Simulation summary

ordered Hf0.5Zr0.5O2 in P21, Hf vacancy defect / r2SCAN with HSE06 band edges (remark: further charges may be stable) / number of unpaired spins in charge state +2: 0.00 / number of unpaired spins in charge state +1: 1 / number of unpaired spins in charge state 0: 0.00 / number of unpaired spins in charge state -1: 1 / number of unpaired spins in charge state -2: 0.00 / number of unpaired spins in charge state -3: 1
orthorhombic AlRuTi2 in Immm / DFT-r2SCAN / theoretical density: 6.107 g/cc / average nearest-neighbour interatomic distance: 2.563 Å / lattice constant a: 3.183 Å / b-axis lattice constant: 4.431 Å / c lattice constant: 8.628 Å / average nearest-neighbor distance at the 14-coordinate Ti site: 2.896 Å
Si(001)–Ir2Si interface, with segregated Al / DFT-r2SCAN / interface energy per unit area: -0.21 J m-2
(ZnO)0.632(SnO2)0.332(Al2O3)0.036 glass / r2SCAN+rVV10 (remark: a learned potential made the glass; this method failed its lab check; its conductivities tend to be low) / Allen-Feldman thermal conductivity at 600 K: 0.913 W/mK
CrP2S7 in C2 / r2SCAN+rVV10 (remark: without LO-TO splitting) / ω_max(Γ): 572 1/cm
Cu2WS4 in P-42m / r2SCAN+rVV10 and r2SCAN / largest thickness-shear coupling k²: 0.4 % / highest e_31,f under substrate clamping: 0.10 C/m² / max. energy harvesting FoM: 0.2 GPa
MnSiO3 in Pbcn / r2SCAN+U / main component V_zz of the EFG tensor at Si: -3.23 ×10²¹ V/m² / quadrupole asymmetry parameter for silicon: 0.44
monoclinic HfLi2K2Se4 in C2/m / DFT-r2SCAN / C11: 75.4 GPa / C12: 14.8 GPa / C13: 17.5 GPa / C22: 80.8 GPa / C23: 16.3 GPa / C33: 59.5 GPa
Sr2Zn3Al4Ge in P-4m2 / DFT-r2SCAN / main component V_zz of the EFG tensor at Sr: -2.34 ×10²¹ V/m² / quadrupole asymmetry parameter for strontium: 0.89 / Sr NQCC (absolute value): 17.2 MHz / max. NQR freq. (Sr): 2.68 MHz / main component V_zz of the EFG tensor at Ge: -7.44 ×10²¹ V/m² / quadrupole asymmetry parameter for germanium: 0.00
Mn2SiO4 olivine / B3LYP (remark: in its own antiferromagnetic order) / magnetic moment per atom: 0.00 Bohr magnetons per atom
monoclinic WFeZn2O6 in P21/c / r2SCAN+U / average volume per atom: 10.6 Å³ per atom
trigonal Ga3CuSc2 in P3m1, using the Sc2AuGa3 cell parameters / DFT-PBEsol / out-of-plane (c-axis) ρλ product: 72.07 10⁻¹⁶ Ω m²